DFT results

rhombohedral ordered Cd₀.₇₅Mg₀.₂₅Se (R3m) by r2SCAN => volume of the conventional unit cell (hexagonal axes, 24 atoms) 676.8 Å³
orthorhombic In₃CrF₆ (Pnnm) by r²SCAN+U => volume of the conventional unit cell (Z = 2) 358.0 Å³
cubic ZrCl₂ (Fm3̄m) by LDA => volume of the conventional unit cell 233.3 Å³, number of formula units Z 4
MoSeTe (P3m1) by rev-vdW-DF2 => volume of the conventional unit cell (12 atoms) 273.9 Å³, volume per atom 22.83 Å³
tetragonal Cs₂PdH₄ (P4₂/mnm) by r2SCAN => volume of the conventional unit cell 342.9 Å³, number of formula units Z 2
cubic In₇AlP₈ (F4̄3m) by r²SCAN+rVV10 => volume of the conventional unit cell 1587 Å³, number of formula units Z 4
zinc-blende InSb (F-43m) by PBEsol => volume of the conventional unit cell 276.9 Å³, number of formula units Z 4, volume per atom 34.61 Å³
monoclinic Ga₂AlP₃ (Cc) by GFN1-xTB (tight binding) => volume of the conventional unit cell 530.8 Å³, number of formula units Z 4
cubic Laves phase ZrFe₂ by r2SCAN => volume of the conventional unit cell 357.8 Å³, number of formula units Z 8
ZrTeO4 (Cmmm) by PBE => volume of the conventional unit cell (Z = 2) 165.0 Å³
monoclinic ordered Mg₀.₁₂₅Zn₀.₈₇₅O (Cm) by PET-OMAD-S+D3(BJ) (machine-learned potential) => volume of the conventional unit cell (32 atoms) 371.4 Å³
HfNb4Sb3Te (Cm) by r2SCAN => volume of the conventional unit cell 399.2 Å³, number of formula units Z 2, volume per atom 22.18 Å³
SrRh2Se6 (P-31m) by MACE-MPA-0 (machine-learned potential) => volume of the conventional unit cell 217.1 Å³, number of atoms in the cell 9
LaLuGa2O6 (R32) by PBEsol => volume of the conventional unit cell (hexagonal axes, 30 atoms) 336.9 Å³
tetragonal LaReN₂ (I4̄2d) by PBE => volume of the conventional unit cell (16 atoms) 235.4 Å³
rhombohedral ordered NaTa₀.₅Nb₀.₅O₃ (R3) by PBE => volume of the conventional unit cell (hexagonal axes) 367.2 Å³, number of atoms in the cell 30, volume per atom 12.24 Å³
tetragonal AlPSe₄ (I4̄) by vdW-DF-C09 => volume of the conventional unit cell (12 atoms) 304.4 Å³, volume per atom 25.37 Å³
trigonal CoPt₂Ni (P3m1) by EAM (force field) => volume of the conventional unit cell (Z = 1) 51.85 Å³, volume per atom 12.96 Å³
tetragonal Cu₃In (I4/mmm) by r2SCAN => volume of the conventional unit cell (8 atoms) 110.5 Å³
Fe2PtNi (P4/mmm) by PBEsol => volume of the conventional unit cell (Z = 1) 48.59 Å³
rhombohedral Rb₂LiVCl₆ (R3̄m) by r2SCAN => volume of the conventional unit cell (hexagonal axes, 60 atoms) 1504 Å³
orthorhombic HfZr₅GaSb₂ (Amm2) by PET-MAD-S 1.6 (machine-learned potential) => volume of the conventional unit cell 396.7 Å³, number of atoms in the cell 18, volume per atom 22.04 Å³
ferruccite (NaBF₄) (Cmcm) by MACE-MPA-0 (a learned potential that was trained on PBE), at its own relaxed structure and not DFT's => volume of the conventional unit cell 306.2 Å³, number of atoms in the cell 24, volume per atom 12.76 Å³
Mg2Cd4TeSSe4 (C2/m) by mBEEF => volume of the conventional unit cell 546.7 Å³, number of formula units Z 2